* WB6O12 (R-3), (02-21) surface: r²SCAN surface energy 0.4 J m-2
* Sr3CrN3 (P63/m), (10-10) surface, no spin: r²SCAN surface energy 0.8 J m-2
* orthorhombic Hf2ZrAs (#63), (170)-oriented surface: r²SCAN surface energy 2.0 J m-2
* monoclinic K3BiO4 (#13), (011)-oriented surface: r²SCAN surface energy 0.4 J m-2
* rhombohedral KGd2H2S2 (#166), (0001)-oriented surface: r²SCAN surface energy 0.6 J m-2
* hexagonal close-packed rhenium, (0001)-oriented surface: r²SCAN+rVV10 surface energy 3.2 J m-2
* tetragonal La4BiTe3 (#139), (100)-oriented surface: r²SCAN+rVV10 surface energy 0.6 J m-2
* La5V2O12 (C2), (100) surface, ending in 2 La over 4 O: r²SCAN+U surface energy 1.2 J m-2